First-principles data

## ZrSc7Sb4 (space group No. 121)
BLYP results
remark: doubtful: it includes the strain energy of another functional's geometry
mixing energy relative to Sc2Sb and Zr2Sb in the P4/nmm structure: -12.29 meV/atom